First-principles data

Crystal, Symmetry, System, Method, Result
NdCuZnP2, P3m1, -, PBE, volume 18.9 Å³/atom
InPb2Bi, R-3m, -, r2SCAN, net magnetic moment μ 0.00 Bohr magnetons per atom
NbS2, P63/mmc, "sheet, 1 layer", PBE+D3(BJ), cleavage energy Ecl 0.59 J m-2
CsCl-type LiAg, Pm-3m, -, PBE, Voigt-Reuss-Hill Poisson ratio ν_VRH 0.347